DFT results

r2SCAN+rVV10 predicts that C₁₃H₁₃FN₂OS in P-1 has a mean Bader charge (C) of 0.22 e, a mean Bader charge (H) of 0.13 e, a mean Bader charge (O) of -1.22 e, a mean Bader charge (N) of -1.31 e, a mean Bader charge (S) of -0.05 e and a mean Bader charge (F) of -0.70 e.
DFT-r2SCAN gives intermetallic Ti₂Pt₂Zn in P4/mbm a field gradient Vzz (Ti) of -3.98 ×10²¹ V/m², a field gradient's asymmetry (Ti) of 0.97, a quadrupole coupling size (Ti) of 23.8 MHz, a highest NQR line (Ti) of 4.58 MHz, a field gradient Vzz (Zn) of 4.32 ×10²¹ V/m² and a field gradient's asymmetry (Zn) of 0.00.
r2SCAN+rVV10 gives C₁₇H₁₃ClN₂O in P-1 a formation energy of -0.03 eV/atom.
DFT-r2SCAN gives Zr₂Ni₂AlSb (zirconium nickel aluminum antimonide) in I-42d (evaluated at temperature T = 300 K) a lattice thermal conductivity (a) of 12 W/(m K), a lattice thermal conductivity (b) of 12 W/(m K) and a lattice thermal conductivity (c) of 11 W/(m K).